Computed values

At the r2SCAN level, In4PN2Sb (I-4) shows a unit-cell volume (Z = 2) of 348.1 Å³ and a volume per atom of 21.76 Å³.

According to PBEsol, Rb2NiZn6 (P321) has a volume of the conventional unit cell of 721.4 Å³ and a number of atoms in the cell of 27.

According to r2SCAN+U, CoV2O6 (cobalt metavanadate) (Pbcn) has a cell volume (36 atoms) of 360.0 Å³ and a volume per atom of 10.00 Å³.

According to r2SCAN, Rb2SrCdCl6 (Fm-3m) has a cell volume of 1275 Å³, a number of formula units Z of 4 and a volume per atom of 31.87 Å³.

At the HSE06 level, antifluorite rubidium sulfide shows a volume of the conventional unit cell of 471.4 Å³ and a number of atoms in the cell of 12.

At the r2SCAN level, ZnCd3Sb8 (P1) shows a cell volume V of 416.8 Å³ and a number of formula units Z of 1.

According to vdW-DF-cx, Sn2Si3Ge5 (Imm2) has a cell volume of 487.3 Å³ and a number of atoms in the cell of 20.

At the PBEsol level, BaZrSn2O7 (C2) shows a unit cell volume (22 atoms) of 351.2 Å³ and a volume per atom of 15.96 Å³.

At the r2SCAN level, Sr10As2Se7 (Pnnm) shows a conventional cell volume (76 atoms) of 2430 Å³.

According to PBEsol, LuSc3C3 (Cc) has a volume of the conventional unit cell of 378.8 Å³, a number of atoms in the cell of 28 and a volume per atom of 13.53 Å³.

At the LDA level, In2AlAs3 (P-3m1) shows a volume of the unit cell of 123.5 Å³ and a number of formula units Z of 1.

At the BLYP level, SrCuGa2Sn (Imm2) shows a conventional cell volume (Z = 2) of 241.8 Å³.

At the PBE level, Ti2HfCN2 (I4/mmm) shows a cell volume V (12 atoms) of 128.0 Å³.

According to r2SCAN, InAu2Sb (Cm) has a unit cell volume of 185.9 Å³ and a number of atoms in the cell of 8.

At the r2SCAN level, Au3Si4P4H (P63mc) shows a cell volume V (24 atoms) of 487.0 Å³.

At the r2SCAN+U level, Ca2CoTaO6 (P21/m) shows a volume of the conventional unit cell (20 atoms) of 232.4 Å³.

At the PBE+U+D3 level, CsLiO (Cmcm) shows a volume of the unit cell of 311.2 Å³, a number of atoms in the cell of 12 and a volume per atom of 25.93 Å³.

At the HSE06 level, Cs4Ag2TaVS8 (F222) shows a unit-cell volume of 2131 Å³, a number of atoms in the cell of 64 and a volume per atom of 33.30 Å³.

At the r2SCAN level, HgF2 (mercuric fluoride) (P42/mnm) shows a unit cell volume of 100.3 Å³ and a number of formula units Z of 2.

At the r2SCAN level, RhAsTe (P213) shows a cell volume V of 238.6 Å³ and a number of atoms in the cell of 12.

According to PET-OMAD-S (machine-learned potential), MoAl (Pmma) has a cell volume of 59.66 Å³, a number of atoms in the cell of 4 and a volume per atom of 14.91 Å³.

According to PET-OMat-S (machine-learned potential), Ti2WSi3C6 (P3m1) has a unit-cell volume (12 atoms) of 142.1 Å³.

According to PET-OMat-S (machine-learned potential), Al5P3As2 (R3m) has a volume of the unit cell (hexagonal axes, 30 atoms) of 657.2 Å³ and a volume per atom of 21.91 Å³.

According to r2SCAN+D4, Sr2CuO2Cl2 (strontium copper oxychloride) (I4/mmm) has a conventional cell volume of 244.6 Å³, a number of formula units Z of 2 and a volume per atom of 17.47 Å³.

At the r2SCAN+D4 level, Cs2CaI3Cl (Immm) shows a cell volume V of 641.5 Å³, a number of atoms in the cell of 14 and a volume per atom of 45.82 Å³.

According to SevenNet-0 (machine-learned potential), SnGeF4 (C2221) has a conventional cell volume of 434.1 Å³ and a number of formula units Z of 4.

At the AM05 level, antifluorite Mg2Ge (Fm-3m) shows a volume of the conventional unit cell of 258.0 Å³ and a number of formula units Z of 4.

At the PBEsol+D3 level, CuF3 (copper(III) fluoride) (C2/m) shows a unit-cell volume (Z = 4) of 191.8 Å³ and a volume per atom of 11.99 Å³.

According to r2SCAN, Hg2SeTe (I-42m) has a conventional cell volume of 1040 Å³ and a number of atoms in the cell of 32.

According to WC, 3R delafossite YCuO2 has a volume of the conventional unit cell (hexagonal axes, Z = 3) of 181.3 Å³.

At the r2SCAN level, CaYIr2 (P4/mmm) shows a cell volume of 78.92 Å³ and a number of formula units Z of 1.

At the PET-OMat-S (machine-learned potential) level, α-cesium tin iodide shows a cell volume of 249.8 Å³ and a number of atoms in the cell of 5.